compound & space group & system & method & remark & result \\
\hline
S$_{36}$Ge$_{34}$Te$_{30}$ glass & - & - & r²SCAN+rVV10 & a learned potential made the glass & mass density 4.15 g/cm^3 \\
Al$_{13}$Mg$_{16}$ & Cm, No. 8 & - & r2SCAN meta-GGA & - & G 26.7 GPa; Young's modulus 68.9 GPa; ν 0.29; ρ 2.17 g/cm^3; bulk modulus under hydrostatic loading 54.7 GPa; elastic anisotropy index Aᵁ 0.42 \\
V2H on AlGaAs2(110) & - & - & r2SCAN meta-GGA & - & γ$_{int}$ 1.02 J m-2 \\
Se2S & P1 & - & r²SCAN and r²SCAN+rVV10 & - & electronic part of the relative permittivity (ε$_{el}$) 5.99; ionic permittivity 0.07; optical refractive index 2.45; linear birefringence 0.793; reflectance in the transparent region below the gap 0.176; electronic part of the polarisability (α$_{el}$) 13.1 Å³ per formula unit \\
EuSrAsBr & R3m, No. 160 & - & r²SCAN+rVV10 & - & atomic volume 31.1 A^3/atom \\
RhNb$_2$Si$_2$ & P4/mbm, No. 127 & - & r2SCAN meta-GGA & - & Drude plasma frequency 2.91 eV; root-mean-square Fermi velocity 2.74 ×10⁵ m/s; figure of merit ρ$_{0λ}$ 18.1 ×10⁻¹⁶ Ω m²; ω$_p$,min 2.87 eV; largest principal plasma frequency 3.00 eV; ρλ along the most favorable axis 15.4 ×10⁻¹⁶ Ω m² \\
CuNb3O8 & P21/c & interstitial Nb & r²SCAN with HSE06 band edges & - & N$_{unpaired}$ (q = +1) 0.00; N$_{unpaired}$ (q = 0) 1; N$_{unpaired}$ (q = -1) 0.00 \\
Tl2Hg3Te4 & C2/c & - & vdW-DF-cx & - & heat of formation -0.15 eV per atom \\
Sn$_3$CoCa & I4mm, No. 107 & - & r2SCAN meta-GGA & - & Fermi-level DOS including spin-orbit effects 0.44 per eV per atom \\
Cr$_2$MnTeO$_8$ & Cmmm, No. 65 & - & r²SCAN+U & - & absolute value of the spin moment μ$_S$ at the Mn site (SOC included) 2.55 μ_B; absolute value of the spin moment μ$_S$ at the Cr site (SOC included) 2.34 μ_B \\
germanium-III & - & - & r2SCAN meta-GGA & - & heat of formation 0.18 eV per atom \\
Co$_2$Tb$_2$I & P6$_3$/mmc, No. 194 & - & r2SCAN meta-GGA & - & Tb RMS displacement per axis at 298 K 0.093 Å; Co RMS displacement per axis at 298 K 0.095 Å; I RMS displacement per axis at 298 K 0.104 Å \\
Se$_{88}$As$_{12}$ glass & - & - & r²SCAN+rVV10 & a learned potential made the glass & mean Born effective charge of arsenic 1.60 e; mean Born effective charge of selenium -0.22 e \\
Co$_3$MnYB & P6/mmm, No. 191 & - & r2SCAN meta-GGA & - & Drude plasma frequency 2.04 eV; root-mean-square Fermi velocity 1.85 ×10⁵ m/s; figure of merit ρ$_{0λ}$ 24.9 ×10⁻¹⁶ Ω m²; ω$_p$,min 2.00 eV; largest principal plasma frequency 2.12 eV; ρλ along the most favorable axis 23.6 ×10⁻¹⁶ Ω m² \\
orthorhombic copper zinc germanium sulfide & - & temperature: 300, mass of: Ge, mass: 28.0 & Boltzmann equation in r²SCAN, with Ge's mass set to 28 & - & share of κ$_{lat}$ due to interband phonon tunnelling at 300 K (r2SCAN, Boltzmann equation, mass substitution on one element) 2.03 %; four-phonon contribution to the total scattering rate of heat-carrying phonons at 300 K with one element's mass modified (BTE, r2SCAN) 12.7 %; κ-weighted median phonon MFP at 300 K with mass substitution on one element (Boltzmann transport, r2SCAN meta-GGA) 214.9 nm; r2SCAN phonon thermal conductivity in the a direction at 300 K from Boltzmann transport theory with one element's mass artificially altered 8.23 W/m·K; phonon thermal conductivity along the b axis at T = 300 K from r²SCAN Boltzmann transport calculations with the mass of one atomic species modified 7.21 W/m·K; lattice thermal conductivity along the c axis at 300 K (BTE, r2SCAN, one element's mass modified) 8.87 W/m·K \\
P63mc ZnO(0001)A on R-3m Al4C3(0001) & - & - & r²SCAN+rVV10 & - & work per unit area to separate the interface into two free surfaces 2.44 J m-2; closest atomic contact across the interface 1.93 Å; interfacial dipole energy 0.00521 eV \\
Li2MnSnCl8 & P2/m & - & r²SCAN+U+rVV10 & - & atomic volume 22.2 A^3/atom \\
Ta$_{11}$Co$_2$Se$_8$ & Pnnm, No. 58 & - & HSE06 hybrid DFT & - & theoretical electronic band gap 0.00 eV \\
Mo(110) deposited on La$_2$SiO$_5$(100) & - & - & r²SCAN+rVV10 & this method failed a lab check: a work of adhesion's change between two substrates & reversible work per unit area to separate the interface into two free surfaces 1.37 J m-2; W$_{ad}$ (capped at 2γ_metal) 1.37 J m-2; angle of contact 126 degrees \\
TlSc$_3$C & Pm$\bar{3}$m, No. 221 & CB electrons & HSE06+SOC & - & thermopower at 900 K for a doping level of 1e+18 cm⁻³ 10 μV/K; thermopower at 900 K for a doping level of 1e+19 cm⁻³ 6 μV/K; thermopower at 900 K for a doping level of 1e+20 cm⁻³ -28 μV/K; thermopower at 900 K for a doping level of 1e+21 cm⁻³ -110 μV/K \\
InNi$_2$AuSb & P3m1, No. 156 & - & r²SCAN+rVV10 & - & atomic volume 16.8 A^3/atom \\
EuAuIn2 & Cmcm & - & r2SCAN meta-GGA & - & Eu 5d contribution to N(E$_F$) in states per eV per Eu atom 0.46; Eu 4f contribution to N(E$_F$) in states per eV per Eu atom 0.58; Au 5d contribution to N(E$_F$) in states per eV per Au atom 0.054; In 5s contribution to N(E$_F$) in states per eV per In atom 0.043; In 5p contribution to N(E$_F$) in states per eV per In atom 0.30 \\
Ga$_{11}$Fe$_4$Mn$_9$ & Cmmm, No. 65 & - & r2SCAN meta-GGA & - & Mn 3d contribution to N(E$_F$) in states per eV per Mn atom 0.70; Fe 3d contribution to N(E$_F$) in states per eV per Fe atom 0.63; Ga 4s contribution to N(E$_F$) in states per eV per Ga atom 0.030; Ga 4p contribution to N(E$_F$) in states per eV per Ga atom 0.23 \\
Tl2SnGeBr6 & P21/c & - & r²SCAN+rVV10 & - & E$_{hull}$ 26 meV per atom; E$_{coh}$ per atom 2.91 eV per atom; ρ 5.58 g/cm^3; spin-orbit-corrected formation energy per atom -0.758 eV per atom \\